DFT (r2SCAN) run on AgCr2PaO8 (silver chromium protactinium oxide) (space group I-4m2) finished: formation energy from the elements = -2.22 eV atom⁻¹
r²SCAN+rVV10 shifted to the HSE06 gap run on RbOsCl6 (rubidium osmium chloride) (space group R-3m) finished: theoretical absorption onset relative to the band gap = 0.05 eV, direct absorption onset at α = 10 μm⁻¹ = 2.34 eV, direct optical absorption coefficient α at λ = 589 nm = 0.00 per μm, limiting efficiency of a 0.5-micrometre-thick solar cell based on the direct absorption spectrum = 17.2 %
r²SCAN+SOC run on ordered Sn0.25Ge0.5Si0.25 (space group I-42d), electrons in the conduction band (remark: The undoped crystal's own electrons and holes change the coefficient by 10 μV/K or more up to 10¹⁸ per cm³ at 600 K and up to 10¹⁹ at 900 K, and the second set's often at heavier doping and lower temperature too. Those values hang on the gap, and on giving electrons and holes the same relaxation time. r2SCAN usually makes a gap too narrow. HSE06 gives these bands a gap of 0.92 eV) finished: Seebeck coefficient (1e+18 cm⁻³ doping, 900 K) = -262 μV K⁻¹, Seebeck coefficient (1e+19 cm⁻³ doping, 900 K) = -424 μV K⁻¹, Seebeck coefficient (1e+20 cm⁻³ doping, 900 K) = -260 μV K⁻¹, Seebeck coefficient (1e+21 cm⁻³ doping, 900 K) = -112 μV K⁻¹
DFT (r2SCAN) run on PdP2 (space group Pa-3) finished: rms vibrational amplitude of palladium along a single axis at T = 0 K = 0.031 Å, rms vibrational amplitude of phosphorus along a single axis at T = 0 K = 0.043 Å
hybrid DFT (HSE06) run on Ba4AuSe3 (barium gold selenide) (space group Pm-3m) finished: theoretical single-spin-channel band gap = 3.04 eV
DFT (r2SCAN) run on ordered SrIn0.75Ga0.25 (space group Pmm2) (remark: metallic, and in good metals electrons carry most of the heat) finished: B/G ratio = 1.51, longitudinal wave speed cL = 3.45 km s⁻¹, shear-wave speed cs = 2.04 km s⁻¹, Debye sound velocity vD = 2.26 km s⁻¹, T_Debye = 207 K, κL,min = 0.40 W/m·K
DFT (r2SCAN) run on In2ZrF6 (indium zirconium fluoride) (space group P-3m1) finished: shear modulus = 9.2 GPa, elastic modulus = 22.0 GPa, Poisson's ratio = 0.20, volumetric mass density = 3.78 g/cm3, inverse volume compressibility = 11.4 GPa, universal anisotropy index (5G_V/GR + KV/KR − 6) = 1.2
RPBE run on hcp CrH finished: C33 = 448 GPa, C44 = 182 GPa, C66 = 128 GPa